Computed values

Compound  Space group  Case  Theory  Result
Al2BaTe4 (100) surface  P4/nbm, No. 125  terminated by 2 Te over BaAl2  r2SCAN+rVV10  E_surf 0.32 J/m²
Ru2PdRbO8  C2/m, No. 12  -  DFT (r2SCAN)  net spin moment 0.00 μB per atom